- triclinic BaAu2SnSe3S (space group P1, No. 1): r²SCAN index of refraction (polarization at polar angle 51° from z, azimuth 137° from x) 2.468, index of refraction (polarization at polar angle 82° from z, azimuth −126° from x) 2.653, index of refraction (polarization at polar angle 40° from z, azimuth −27° from x) 2.875
- orthorhombic MgZnF4 (space group Pnc2, No. 30): r²SCAN index of refraction for a-polarized light 1.484, refractive index for light polarized along the b axis 1.473, n (E ∥ c) 1.482; vs expt.: MgZnF4 (phase not stated): refractive index = 1.4 (single crystal, at 589 nm, in the basal plane), refractive index = 1.41 (single crystal, at 589 nm, along c)
- tetragonal Li2PbGeS4 (space group I-42m, No. 121): r²SCAN n_o 2.584, n (E ∥ c) 2.595
- orthorhombic Ba2MgBiSb (space group Cmc2_1, No. 36): r²SCAN index of refraction for a-polarized light 3.116, refractive index for light polarized along the b axis 3.013, n (E ∥ c) 3.051
- orthorhombic InAlP2Se8 (space group P222, No. 16): r²SCAN index of refraction for a-polarized light 2.276, refractive index for light polarized along the b axis 2.269, n (E ∥ c) 2.212